DFT results

rhombohedral NaSrPb3B3N6 [R-3m] by WC (remark: doubtful: it includes the strain energy of another functional's geometry) → energy of mixing from NaSr4B3N6 and NaPb4B3N6 in the Im-3m structure -6.429 meV/atom